Computed values

r2SCAN run on MoCu3Ga3 (R-3m) finished: theoretical band-gap energy = 0.00 eV
r2SCAN run on Ca₅MnPb₃ (P6₃/mcm) finished: largest sphere-integrated spin magnetic moment = 4.74 μ_B, average spin splitting in the highest 1 eV of occupied states = 0.079 eV, mean spin-splitting energy over the first 1 eV of the unoccupied bands = 0.085 eV, highest degree of spin polarisation of an electric current = 0.0 %, stabilization energy of the best altermagnetic state over the best competing magnetic state = 2.9 meV per magnetic atom